sodium β-alumina (NaAl11O17)
functional: rev-vdW-DF2
volume of the unit cell (58 atoms): 624.1 Å³

Ca4Bi3SbO14 [C2/m, monoclinic]
functional: SevenNet-l3i5 (machine-learned potential)
cell volume: 631.9 Å³
number of atoms in the cell: 44

TiTa2Co9 [P4/mmm, tetragonal]
functional: PET-OMat-S (machine-learned potential)
unit cell volume: 141.9 Å³
number of atoms in the cell: 12

sodium tetrafluoroantimonate(III) [Cmm2, orthorhombic]
functional: DFT-r2SCAN
unit cell volume: 203.8 Å³
number of atoms in the cell: 12

Mg3S2Se [R3m, rhombohedral]
functional: PET-OMat-S (machine-learned potential)
cell volume (hexagonal axes, 18 atoms): 438.1 Å³

Li8Bi2O7 [C2/m, monoclinic]
functional: DFT-r2SCAN
volume of the unit cell (Z = 2): 406.3 Å³

La2Ag3Au3Al4 [Amm2, orthorhombic]
functional: DFT-PBE
conventional cell volume (24 atoms): 488.1 Å³
volume per atom: 20.34 Å³

Er2ScIn3Te6 [C2/m]
functional: r2SCAN+rVV10
unit cell volume (Z = 2): 763.4 Å³